Calculated properties

trigonal Sn3GeS2Se6 [P3m1, #156], under biaxial strain of -0.8% in the (0001) plane by rVV10 -> frequency of the lowest Γ-point optical mode (negative values denote imaginary frequencies) 15.74 cm⁻¹
orthorhombic Li3Cl2At [Imm2, #44] by PET-MAD-S 1.6 (machine-learned potential) -> frequency of the lowest Γ-point optical mode (negative values denote imaginary frequencies) 63.39 cm⁻¹
Sr2PdCu [R3m], -3% biaxial strain in the (11-20) plane by DFT-r2SCAN -> frequency of the lowest Γ-point optical mode (negative values denote imaginary frequencies) 72.61 cm⁻¹
orthorhombic Sr2Mg2HfScAu4 [C222, #21], fixed Sr2Mg2HfScPt4 cell by DFT-PBEsol -> frequency of the lowest Γ-point optical mode (negative values denote imaginary frequencies) 51.30 cm⁻¹
In2AlGaS4 [P1], on the lattice of In2AlGaSe4 by DFT-r2SCAN -> frequency of the lowest Γ-point optical mode (negative values denote imaginary frequencies) 10.31 cm⁻¹, direction-averaged n(0) 2.532
tetragonal In2Al3PAs4 [I-4m2, #119], at 4 GPa by DFT-PBEsol -> frequency of the lowest Γ-point optical mode (negative values denote imaginary frequencies) 42.96 cm⁻¹
Pb3Si2O7 [R-3c] by DFT-PBEsol -> frequency of the lowest Γ-point optical mode (negative values denote imaginary frequencies) 22.21 cm⁻¹
monoclinic Rb2Li2ThO4 [C2/m, #12] by DFT-r2SCAN -> frequency of the lowest Γ-point optical mode (negative values denote imaginary frequencies) 44.94 cm⁻¹, average high-frequency dielectric constant 3.211, direction-averaged n(0) 1.792